Calculated properties

Crystal & Symmetry & System & Theory & Remark & Surface energy γ [J/m^2] \\
\hline
(1 1 2) orthorhombic ZrWMo surface & Imma & - & DFT-r2SCAN & - & 2.99 \\
CrWCN & P3m1 & (11-20) surface, 5.6 Å film & DFT-HSE06 & doubtful: it includes the strain energy of another functional's geometry & 3.15 \\
(0 1 0) orthorhombic YZr2Ga surface & Cmcm & 10.3-Å-thick slab & PET-OMAD-S (machine-learned potential) & - & 0.67 \\
(11-23) rhombohedral Fe3CoGa surface & R-3m & - & r2SCAN+rVV10 & - & 2.56 \\
(0 0 1) orthorhombic V2Si surface & Pnma & V-terminated, with Si beneath & DFT-r2SCAN & - & 2.71 \\
(1 0 -1) monoclinic CaAg2IrF8 surface & P2/m & terminated by 2 F, with F beneath & DFT-r2SCAN & - & 0.13 \\
(1 0 -1) monoclinic Sr4SnN4 surface & C2/c & - & DFT-r2SCAN & - & 0.86 \\
(0 0 1) orthorhombic SrAu2P4 surface & Fddd & terminated by a half layer of Sr, with AuP2 beneath & DFT-r2SCAN & - & 0.44 \\
(10-11) hexagonal YZrPd6 surface & P63/mmc & - & DFT-r2SCAN & - & 1.77 \\
Ca4Bi2O & I4/mmm & (001) surface, ending in Ca over Bi & r2SCAN+rVV10 & - & 0.52 \\
(2 1 3) tetragonal BeSnP2 surface & I-42d & - & DFT-r2SCAN & may be polar & 1.09 \\
(10-11) hexagonal ZrRh6Ge4 surface & P-6m2 & - & DFT-r2SCAN & - & 1.70 \\
(1 0 0) tetragonal TaNb2Mn3 surface & P4/mmm & terminated by a half layer of Mn, with TaNb2 beneath & DFT-r2SCAN & - & 3.56 \\
(21-30) hexagonal RbAg3Al2 surface & P6/mmm & - & DFT-r2SCAN & - & 0.63 \\
Ta2WB2 & P4/mbm & (100) surface, 18.2 Å film & DFT-PBEsol & - & 4.05 \\
(0 0 1) tetragonal RaCrS2 surface & P4/nmm & 9.1-Å-thick slab & DFT-r2SCAN & - & 0.35 \\